Computed values

Cl3F10K3Sn5 [Cmcm] / r²SCAN+rVV10 / net moment 0.00 μB per atom
ordered MoTe1.25Se0.75 [P3m1] / r²SCAN+rVV10 / net moment 0.00 μB per atom
CaY2Te4 [P2/m] / r²SCAN+rVV10 / net moment 0.00 μB per atom
Ag2HfMgO4 [C2/c] / PBE / net moment 0.00 μB per atom